When Bi₂AgSbO₆ (R3, rhombohedral) is calculated with r2SCAN shifted to the HSE06 gap + spin-orbit coupling, the ordinary refractive index at 589 nm is 2.47 and the refractive index n in the crystallographic c direction at λ = 589 nm is 2.39.
When MoP (P-6m2) is calculated with r²SCAN, the plasma frequency is 5.5 eV, the Fermi-surface rms of the electron group velocity is 0.67 ×10⁶ m/s, the sum of the spin-up and spin-down DOS at the Fermi energy is 0.37 per eV per atom, the EPC constant λ is 0.28, the transport EPC parameter is 0.34 and the median phonon energy weighted by α_tr²F(ω)/ω is 25 meV.
We ran r2SCAN+rVV10 on GdNaK₂Cl₆ (Fm-3m, cubic) and found that its E_above_hull is 80 meV/atom, its cohesive energy per atom is 3.91 eV atom⁻¹ and its density is 2.66 g/cm3.
We ran r²SCAN on ReK₃Cl₂F₆ (C2/m, monoclinic) and found that its c-axis hole mass mh,c is 12 m_0.
We ran RPA@r2SCAN on WMo₂TaN₄ (Amm2, orthorhombic) and found that its E_f is -0.50 eV atom⁻¹.
When FrAlS₂O₈ (P-3, trigonal) is calculated with r²SCAN, the S-site Vzz is -3.17 ×10²¹ V/m², the asymmetry parameter η of the S EFG tensor is 0.00, the magnitude of CQ(S) is 5.31 MHz and the frequency of the uppermost S NQR line is 2.66 MHz.
We ran r²SCAN on BaSrCaMgSi2O8 (P3m1) and found that its magnetic moment is 0.00 Bohr magnetons per atom.
We ran r2SCAN with HSE06 band edges on LaCu2 on AlGaN2(0001) (remark: this method failed its lab check) and found that its n-type barrier height is 1.52 eV and its p-type barrier height is 2.66 eV.
We ran vdW-DF3-opt1 on TeOCl₄ (I4/m, tetragonal) and found that its bulk modulus is 26 GPa.
When a film of KZnF₃ (100) on PbBi₂S₄ (001) is calculated with r2SCAN+rVV10, the separation work is 0.547 J/m^2, the shortest nearest-neighbor distance across the interface is 2.35 Å and the interface dipole Δ is -0.210 eV.
When Zn₂P₂Se₆ (C2/m, monoclinic) is calculated with r2SCAN and r2SCAN+rVV10, the high-frequency dielectric constant is 7.55, the ε_ionic is 7.65, the optical index n is 2.75, the refractive index anisotropy (Δn) is 0.745, the below-gap reflectance is 0.218 and the electronic polarizability αe is 37.6 Å³ per formula unit.
When the (110) surface plane of In₂Ag₂GeS₆ (Cc, monoclinic) is calculated with r²SCAN (remark: may be polar), the surface energy γ is 0.40 J/m^2.
We ran r2SCAN+U on FeMgCuLaO₆ (Pc, monoclinic) and found that its E_above_hull is 128 meV/atom and its density is 5.69 g/cm3.
We ran HSE06 + spin-orbit coupling on conduction electrons in InZn₂PN₄ (Pmn2₁, orthorhombic) and found that its peak τ-scaled power factor σS²/τ at room temperature is 2.2 ×10¹⁰ W/(m K² s), its peak τ-scaled power factor σS²/τ at 600 K is 6.0 ×10¹⁰ W/(m K² s) and its peak τ-scaled power factor σS²/τ at 900 K is 11 ×10¹⁰ W/(m K² s).
We ran HSE06 on Y4Fe4B3C (I4mm) and found that its E_f is -0.13 eV atom⁻¹.
We ran MACE-MPA-0 (machine-learned potential) on GaCo₃C (Pm-3m, cubic) and found that its bulk modulus is 210 GPa.